Computed values

We ran DFT-r2SCAN on Ca2ScAlS5 (calcium scandium aluminum sulfide) [Cmc2_1] and found that its strongest infrared line is 239 cm-1, its strongest infrared line's intensity is 779 km/mol, its total infrared intensity is 4914 km/mol and its highest polar longitudinal frequency is 537 cm-1.